Computed values

HSE06 run on Ba2TaO3N (space group Cmcm), (100) surface, ending in BaO over TaON, from the bulk band edges finished: VBM depth below vacuum = 2.68 eV
CHGNet 0.3.0+D3(BJ) (machine-learned potential) run on RbSc₅Te₄Se₄ (space group #8), biaxially strained by +1.2% in the (001) plane finished: cell volume per atom = 27.3 Å3/atom
r2SCAN+rVV10 run on hexagonal Sm(OH)₃ finished: K0 = 82 GPa
r2SCAN with spin–orbit coupling run on Bi2P4O13 (space group C2/c), electrons finished: maximum PF/τ at 300 K = 9.7 ×10¹⁰ W/(m K² s), maximum PF/τ at 600 K = 11 ×10¹⁰ W/(m K² s), maximum PF/τ at 900 K = 13 ×10¹⁰ W/(m K² s)